DFT results

* TaCoRh in C2/m, No. 12, -1.5% biaxial strain in the (001) plane: hybrid DFT (HSE06) volume 13 Å³/atom
* ScNi9Al2 in P4/mmm, No. 123: DFT (r2SCAN) formation energy -0.4 eV/atom